Crystal	Space group	Functional	Remark	Result
Pd$_{3}$Ni$_{2}$Rh$_{4}$	#71	PBEsol+DMFT	-	largest lasting moment of a d shell in the paramagnet 0.393 μB; largest instantaneous moment of a d shell 1.302 μB; mass enhancement of the quasiparticles 1.579
ZnRhTiMg	#99	r2SCAN	-	plasma frequency 3.44 eV; rms Fermi velocity 3.69 ×10⁵ m/s; resistivity times mean free path 17.4 ×10⁻¹⁶ Ω m²; lowest plasma frequency 2.99 eV; highest plasma frequency 4.20 eV; resistivity times mean free path along best axis 15.1 ×10⁻¹⁶ Ω m²
In$_{2}$Ba$_{4}$Te$_{2}$Se$_{5}$	#127	r²SCAN+rVV10	without LO-TO splitting	highest zone-center phonon 241 cm⁻¹
Pd$_{2}$Sr$_{3}$Ba$_{2}$	#12	r2SCAN	-	states at the Fermi level per eV per atom of its element (Ba 5d) 0.76; states at the Fermi level per eV per atom of its element (Sr 4d) 0.48; states at the Fermi level per eV per atom of its element (Pd 4d) 0.049